Simulation summary

r²SCAN gives orthorhombic Sr2GdAlO5 in Ima2 a volume of the unit cell (Z = 4) of 493.2 Å³.

r²SCAN gives hexagonal Ra3CoN3 in P6_3/m a cell volume of 349.6 Å³ and a number of atoms in the cell of 14.

r2SCAN+rVV10 predicts that rhombohedral manganese ditelluride in R-3m has a conventional cell volume (hexagonal axes) of 481.0 Å³, a number of formula units Z of 6 and a volume per atom of 26.72 Å³.

LDA gives monoclinic Zn4SSe3 in Cm a unit cell volume of 336.3 Å³ and a number of formula units Z of 2.

r²SCAN gives La6RuTe5 in C2/m a volume of the unit cell of 809.2 Å³ and a number of atoms in the cell of 24.

PBEsol gives WGeSi in I4mm a volume of the conventional unit cell (Z = 2) of 84.77 Å³.

rVV10 predicts that α-molybdic oxide has a unit-cell volume (Z = 4) of 206.9 Å³.

r²SCAN gives trigonal HfTaW6Mo in P-3m1 a volume of the conventional unit cell of 296.3 Å³ and a number of atoms in the cell of 18.